According to r²SCAN and r²SCAN+rVV10, In4SiS4 in #9 has a largest component of the Pockels tensor of 11.3 pm/V, a largest product of the cubed refractive index and the Pockels coefficient of 400 pm/V and a max. EO figure of merit n³r/εr (εr parallel to the field) of 12.7 pm/V. According to r²SCAN+rVV10 shifted to the HSE06 gap, Li(NH3)At in #4 has an E_onset (direct absorption, α = 1/μm) of 4.29 eV, a calculated offset of the absorption onset above the band gap of 0.08 eV, an E_onset (direct absorption, α = 10/μm) of 4.99 eV, a direct absorption coefficient at 589 nm of 0.00 per μm and a photovoltaic efficiency limit of a 0.5 μm film from direct optical transitions of 0.0 %. According to r2SCAN, Li3Mg2NpS6 in #12 has a largest sphere-integrated spin magnetic moment of 2.35 μB. At the HSE06+SOC level, mobile electrons in Ruddlesden-Popper Sr2ZrO4 in #139 shows a thermopower S with 1e+18 carriers/cm³ at 300 K of -516 μV/K, a thermopower S with 1e+19 carriers/cm³ at 300 K of -319 μV/K, a thermopower S with 1e+20 carriers/cm³ at 300 K of -130 μV/K and a thermopower S with 1e+21 carriers/cm³ at 300 K of -17 μV/K.